Simulation summary

compound & symmetry & case & functional & remark & result \\
\hline
alpha-AuSe & C2/m, No. 12 & n-type conduction & r2SCAN+SOC & The undoped crystal's own electrons and holes change the coefficient by 10 μV/K or more up to 10²⁰ per cm³ at 300 K, up to 10²¹ at 600 K and up to 10²¹ at 900 K, and the second set's often at heavier doping and lower temperature too. Those values hang on the overlap, and on giving electrons and holes the same relaxation time. r2SCAN can close a real gap. HSE06 gives these bands no gap & Seebeck coefficient (1e+18 cm⁻³ doping, 900 K) -21 uV/K; Seebeck coefficient (1e+19 cm⁻³ doping, 900 K) -21 uV/K; Seebeck coefficient (1e+20 cm⁻³ doping, 900 K) -23 uV/K; Seebeck coefficient (1e+21 cm⁻³ doping, 900 K) -41 uV/K \\
In$_2$Ta$_3$Se$_6$ & R32, No. 155 & - & r²SCAN & - & distance between the nearest tantalum and selenium atoms 2.60 Å; distance between the nearest indium and selenium atoms 2.98 Å \\
YRh$_2$P$_2$ & P4/nmm, No. 129 & - & rSCAN & doubtful: it includes the strain energy of another functional's geometry & formation energy -1.16 eV/atom \\
CaLa$_2$Se$_4$ & P2/m, No. 10 & 600 K & r2SCAN+rVV10 & - & upper cut-off frequency enclosing 50% of the integrated spectral thermal conductivity κ(ω) 45 cm-1; upper cut-off frequency enclosing 90% of the integrated spectral thermal conductivity κ(ω) 105 cm-1 \\